Computed values

1. strontium silver selenide (SrAg5Se4) (Immm, #71): r2SCAN meta-GGA mean ε2 over 800–2500 nm (interband only, no Drude term) 5.7
2. SmCuGa3 (I4mm): r2SCAN meta-GGA mean ε2 over 800–2500 nm (interband only, no Drude term) 38
3. Ag-Au compound Ag5Au (P-62m, #189): r2SCAN meta-GGA mean ε2 over 800–2500 nm (interband only, no Drude term) 12
4. Nb-V-Cr compound Nb2V3Cr (R-3m, #166): r2SCAN meta-GGA mean ε2 over 800–2500 nm (interband only, no Drude term) 46
5. Ru2GaGe (P4/mmm): r2SCAN meta-GGA mean ε2 over 800–2500 nm (interband only, no Drude term) 6.0
6. Sc4Cu2AgGa (R-3m): r2SCAN meta-GGA mean ε2 over 800–2500 nm (interband only, no Drude term) 13
7. TiTe2 (R-3m): r²SCAN+rVV10 mean ε2 over 800–2500 nm (interband only, no Drude term) 19
8. Mg-Zr-Rh-Sn compound Mg2ZrRh4Sn (P4/mmm, #123): r2SCAN meta-GGA mean ε2 over 800–2500 nm (interband only, no Drude term) 26